r2SCAN meta-GGA predicts that Ba2AcSbO6 (C2/m) has a NN Sb–O separation of 2.00 Å, a NN Ac–O separation of 2.44 Å and a NN Ba–O separation of 2.73 Å.